DFT results

[r2SCAN] AgK₃O₉Pu₂ (P3̄m1): electron mass (in the ab plane) = 3.5 m_e, electron mass (along c) = 11 m_e
[r2SCAN+rVV10] RbK3Na2As2 (P3m1): electron mass (in the ab plane) = 0.15 m_e, electron mass (along c) = 0.18 m_e
[r2SCAN] CaMgP₄Si₂ (I4̄): electron mass (in the ab plane) = 0.59 m_e, electron mass (along c) = 0.72 m_e
[r2SCAN] AgGdO₂ (P6₃/mmc): electron mass (in the ab plane) = 0.90 m_e, electron mass (along c) = 0.43 m_e
[r2SCAN] In₂O₆W (P4₂/mnm): electron mass (in the ab plane) = 0.98 m_e, electron mass (along c) = 0.39 m_e
[r2SCAN+rVV10] RbBeScSe3 (Cmcm): electron mass (along a) = 0.36 m_e, electron mass (along c) = 1.4 m_e, electron mass (along b) = 3.5 m_e
[r2SCAN] AgS₄Sr₂Y (P2/m): electron mass (along b) = 0.33 m_e, electron mass (along [101]) = 0.38 m_e, electron mass (along [10−1]) = 7.8 m_e
[r2SCAN] PdClF2 (P1): electron mass (at 5° from [011]) = 1.4 m_e, electron mass (at 8° from the normal to the bc plane) = 6.2 m_e, electron mass (at 8° from [01−1]) = 28 m_e
[r2SCAN+U] FeH₂KO₆P₂ (P6₃mc): electron mass (in the ab plane) = 4.6 m_e
[r2SCAN+rVV10] C₆H₁₆Cl₄N₂O₄Pd (P1̄): electron mass (at 2° from b) = 2.6 m_e, electron mass (at 8° from [10−1]) = 19 m_e
[r2SCAN+rVV10] C₁₆H₂₀Mo₆N₆NiO₂₂ (P1̄): electron mass (along a) = 0.86 m_e, electron mass (at 3° from c) = 13 m_e
[r2SCAN+rVV10] AcBiS₄Tl₂ (P2/m): electron mass (along b) = 0.15 m_e, electron mass (along [101]) = 0.22 m_e, electron mass (at 3° from [10−1]) = 0.96 m_e
[r2SCAN] kesterite Cu₂Se₄SiZn: electron mass (in the ab plane) = 0.15 m_e, electron mass (along c) = 0.15 m_e
[r2SCAN] NaLiHfF6 (P-31c): electron mass (in the ab plane) = 6.8 m_e, electron mass (along c) = 8.9 m_e
[r2SCAN] NaLiPu2S4 (Cmcm): electron mass (along a) = 18 m_e, electron mass (along b) = 28 m_e, electron mass (along c) = 46 m_e
[r2SCAN] CdCu₂GeSe₄ (Pc): electron mass (at 6° from the normal to the ab plane) = 0.055 m_e, electron mass (along b) = 0.064 m_e, electron mass (at 6° from a) = 0.071 m_e
[r2SCAN+U+rVV10] Cs2CoPdO4 (C2/m): electron mass (at 15° from the normal to the bc plane) = 5.3 m_e, electron mass (at 15° from c) = 24 m_e
[r2SCAN+U] Ba₂Cr₂O₈Sr (P1): electron mass (at 10° from [1−10]) = 9.4 m_e, electron mass (at 18° from [10−1]) = 14 m_e, electron mass (at 3° from [111]) = 20 m_e
[r2SCAN+rVV10] C₆H₁₂Cl₄Hg₂N₄ (Fddd): electron mass (along a) = 0.60 m_e, electron mass (along b) = 0.87 m_e, electron mass (along c) = 1.0 m_e
[r2SCAN+rVV10] Ag₂Br₄CsTl (I222): electron mass (along c) = 1.2 m_e, electron mass (along b) = 1.2 m_e, electron mass (along a) = 1.5 m_e
[r2SCAN+rVV10] C15H15N3O2S (P-1): electron mass (at 30° from a) = 2.4 m_e, electron mass (at 7° from [110]) = 8.5 m_e
[r2SCAN+rVV10] C5H8LiNO4 (P212121): electron mass (along a) = 4.1 m_e, electron mass (along b) = 6.8 m_e, electron mass (along c) = 11 m_e
[r2SCAN+rVV10] Ba7B4Se13 (C2/c): electron mass (normal to the ab plane) = 1.6 m_e, electron mass (along b) = 4.2 m_e, electron mass (along a) = 4.4 m_e
[r2SCAN+rVV10] Cs₃PuSc₂Te₆ (C2/m): electron mass (along a) = 6.5 m_e, electron mass (along b) = 11 m_e
[r2SCAN+rVV10] C₁₀H₇BF₂ (P2₁/c): electron mass (along c) = 4.7 m_e
[r2SCAN+rVV10] In₂Na₂Se₆Sn (C2/m): electron mass (at 5° from a) = 0.33 m_e, electron mass (along b) = 0.48 m_e, electron mass (at 5° from the normal to the ab plane) = 0.66 m_e
[r2SCAN+U] BaLa2Cr2O7 (I4/mmm): electron mass (in the ab plane) = 0.78 m_e, electron mass (along c) = 2.8 m_e
[r2SCAN] Ca₄F₁₄Zn₃ (P6̄2m): electron mass (in the ab plane) = 0.56 m_e, electron mass (along c) = 0.67 m_e
[r2SCAN] Cd₂K₃Pb₂Rb (Pm): electron mass (along b) = 0.27 m_e, electron mass (at 11° from [10−1]) = 0.61 m_e, electron mass (at 13° from [101]) = 1.8 m_e
[r2SCAN+rVV10] InSe₂Y (R3̄m): electron mass (in the ab plane) = 0.50 m_e, electron mass (along c) = 6.4 m_e
[r2SCAN+rVV10] K3Bi3TiS8 (R-3m): electron mass (in the ab plane) = 0.80 m_e, electron mass (along c) = 40 m_e
[r2SCAN] CaSiSr (P4/nmm): electron mass (in the ab plane) = 0.66 m_e, electron mass (along c) = 0.53 m_e